Computed values

Crystal & Symmetry & System & Method & Remark & Result \\
\hline
K2NiF4-type Ca2SiO4 & I4/mmm & - & MACE-MPA-0 (machine-learned potential) & - & lowest optical phonon at the zone centre (negative if imaginary) 181.2 cm⁻¹ \\
Cl$_{8}$Co$_{2}$KSb & R$\bar{3}$, rhombohedral & - & hybrid DFT (HSE06) & - & calculated least direct gap 3.81 eV; calculated band gap with spin-orbit coupling 3.70 eV \\
CuPtTi$_{2}$ & P4/mmm, tetragonal & - & DFT (r2SCAN) & - & width of hyperbolic range 0.00 eV; mean interband ε2 from 800 to 2500 nm 37 \\
NiO & R-3m & +1.5% uniaxial strain along [1-100] & TM & - & magnetic moment 0.00 μB per atom \\
AgCu$_{3}$O$_{2}$ & R$\bar{3}$m, rhombohedral & temperature: 900, bands: hse06, carriers: electrons, doping: 19 & phonons at Γ and the response to a field (r2SCAN+U) & - & static permittivity, as AMSET was given it 8.4; polar phonon's effective energy 24 meV \\
CdS(11$\bar{2}$0) surface & R3m, rhombohedral & 10.3 Å film & GAM & doubtful: it includes the strain energy of another functional's geometry & surface energy 0.38 J/m² \\
LuFe$_5$P$_3$ & No. 62 & - & DFT (r2SCAN) & - & largest spin moment within a sphere 2.88 μB; mean spin splitting in the top 1 eV of filled states 0.023 eV; mean spin splitting in the bottom 1 eV of empty states 0.015 eV; largest spin polarisation of a current 9 %; best other order less best altermagnet 11 meV per magnetic atom \\
AlBCu$_{2}$Se$_{4}$ & I$\bar{4}$, tetragonal & - & DFT (r2SCAN) & - & electrons' distance to the next band at their edge 0.11 eV; holes' least distance to the next band, among the states near their edge 0.09 eV; hole mass in the lightest direction 0.69 mₑ; hole mass in the heaviest direction 1.02 mₑ; distance from the holes' edge to the other spin's 0.00 eV; holes' distance to the next band at their edge 0.16 eV \\